Calculated properties

BaMgO4Si (P6_3) by HSE06 → electronic dielectric constant 2.71, index of refraction (n) 1.65, birefringence magnitude 0.001, R (below Eg) 0.060, αe 9.13 Å³ per formula unit
rocksalt PbS, structure relaxed with r2SCAN+rVV10 by HSE06 (remark: on the structure from r²SCAN+rVV10) → electronic dielectric constant 13.4; vs experiment: electronic permittivity = 17.2 (298 K)
Ag2Co3O14P4 (P-1) by r2SCAN+U and HSE06 → electronic dielectric constant 3.15, ionic part of the relative permittivity 5.36, index of refraction (n) 1.77, birefringence magnitude 0.022, R (below Eg) 0.078, αe 26.2 Å³ per formula unit
Ge3O4 (P4_2/mbc) by HSE06 → electronic dielectric constant 4.63, index of refraction (n) 2.15, birefringence magnitude 0.050, R (below Eg) 0.134, αe 11.9 Å³ per formula unit
Li2O6WZr (R3) by r2SCAN → electronic dielectric constant 4.76, lowest optical phonon frequency ω_opt(Γ) 155 cm^-1, highest zone-centre phonon wavenumber with the longitudinal-optical (LO) correction 900 cm^-1, mean infrared-active phonon frequency 193 cm^-1
trirutile F6Li2Ti by r2SCAN → electronic dielectric constant 2.37, ionic part of the relative permittivity 6.07, index of refraction (n) 1.54, birefringence magnitude 0.022, R (below Eg) 0.045, αe 7.12 Å³ per formula unit
O6S2Sr (R3) by HSE06 → electronic dielectric constant 2.13, index of refraction (n) 1.46, birefringence magnitude 0.012, R (below Eg) 0.035, αe 10.8 Å³ per formula unit
olivine-type Al2BeO4 by PBE0 → electronic dielectric constant 2.96
F6MgSb (R-3) by HSE06 → electronic dielectric constant 2.46, index of refraction (n) 1.57, birefringence magnitude 0.025, R (below Eg) 0.049, αe 8.68 Å³ per formula unit
Mg6O8Zr (Fm-3m) by r2SCAN → electronic dielectric constant 3.19, ionic part of the relative permittivity 9.01, index of refraction (n) 1.79, birefringence magnitude 0.000, R (below Eg) 0.080, αe 15.9 Å³ per formula unit
Sc2Si4O11 (C2/c) by r2SCAN → electronic dielectric constant 3.07, lowest optical phonon frequency ω_opt(Γ) 25 cm^-1, highest zone-centre phonon wavenumber with the longitudinal-optical (LO) correction 1217 cm^-1
GeI2La2 (P-3m1) by HSE06 → electronic dielectric constant 10.1, index of refraction (n) 3.18, birefringence magnitude 1.232, R (below Eg) 0.272, αe 33.8 Å³ per formula unit